| Compound | Symmetry | System | Theory | Remark | Lowest plasmon excitation energy (polarization-averaged or polarized along the best-conducting direction) [eV] |
|---|---|---|---|---|---|
| La2Sb | I4/mmm | wavelength: 520, thickness: 10 | r2SCAN+rVV10, for the best-conducting or the mean polarisation | above a zero of ε1 at 2.02 eV that is too damped to count | 11.50 |
| rock-salt carborundum | - | wavelength: 633, thickness: 10 | r2SCAN, for the best-conducting or the mean polarisation | - | 0.89 |
| Ca4TlPb3 | R-3m | - | r2SCAN, for the best-conducting or the mean polarisation | above a zero of ε1 at 2.90 eV that is too damped to count | 11.53 |